Simulation summary

Zr4C2SbP (space group P-6m2)
functional: DFT-r2SCAN
reflectance dip wavelength: 420 nm
R_min at the reflectivity dip: 38 %